Compound; Symmetry; Case; Theory; Remark; Result; observed
Hf2Sb3Sn; P-4m2, No. 115; -; HSE06; -; ΔH_f -0.46 eV atom⁻¹; -
Ca2ZnBiN; P4/mmm; -; HSE06; -; calculated band gap with SOC 0.00 eV; -
PtSi; Cmcm, No. 63; -; r2SCAN; -; "C44 88.9 GPa; C55 18.1 GPa; C66 14.2 GPa"; -
GdBi2O4I; P4/mmm; at 600 K; r2SCAN; -; "median speed of heat-carrying phonons along the lowest-κ direction 1.5 km/s; median relaxation time τ of the heat carriers in the most thermally resistive direction 20 ps"; -
C15 Cr2Zr; Fd-3m, No. 227; -; LDA; -; near-Fermi-level density of states (DOS, window half-width ≈ 0.2 eV) 0.665 states/eV per atom; -
O7Si2VZr; C2, No. 5; spins alternating (110) planes; RS-DDH; -; magnetic moment 0.00 μ_B/atom; -
TaPtS5; Cmcm; holes; HSE06 with spin–orbit coupling; -; maximum PF/τ at 900 K 1.3 ×10¹⁰ W/(m K² s); -
CuGaLaO5Sr; Cm, No. 8; at 300 K; r2SCAN; -; "frequency at 50% cumulative lattice thermal conductivity for 100 nm grains 61 cm-1; frequency at 90% cumulative lattice thermal conductivity for 100 nm grains 340 cm-1"; -
Ag2F8SrZn; P-1, No. 2; -; HSE06; -; calculated band gap 2.90 eV; -
P-6m2 WC(10-11) on Fm-3m Au(111), fit 2; -; -; r2SCAN+rVV10; -; "work of separation W_sep 3.43 J m⁻²; shortest nearest-neighbor distance across the interface 2.34 angstrom; work function difference (WC minus Au) -1.07 eV"; -
Mo2RuS4; P-1, No. 2; (001) surface plane, terminated by S over S and Ru; r2SCAN; -; change in distance of the outermost S atoms from the slab midplane on relaxation 0.01 angstrom; -
Al3Cl12Ho; P3112, No. 151; (2-1-12) surface plane; r2SCAN+rVV10; perhaps lowered by a distortion; surface energy 0.18 J m⁻²; -
C6H8AuN3; C2/m; -; r2SCAN+rVV10; -; "b-axis electron effective mass 0.16 m_0; effective electron mass in the a direction 1.2 m_0; effective electron mass along c* 3.6 m_0"; -
CuMg9O10; C2/m; (113) surface, ending in CuMg9O10 over CuMg9O10; r2SCAN; -; "change in distance of the outermost Mg atoms from the slab midplane on relaxation 0.00 angstrom; change in distance of the outermost Cu atoms from the slab midplane on relaxation 0.16 angstrom"; -
C15b Ni5Zr; -; -; r2SCAN; -; calculated band gap 0.00 eV; band gap 0 eV (AuBe5 type, a metal, no gap)
Rh2TiZn; Fm-3m, No. 225; -; r2SCAN; -; "Ti 3d PDOS at E_F (states/eV/Ti atom) 0.18; Rh 4d PDOS at E_F (states/eV/Rh atom) 0.091; Zn 3d PDOS at E_F (states/eV/Zn atom) 0.003"; -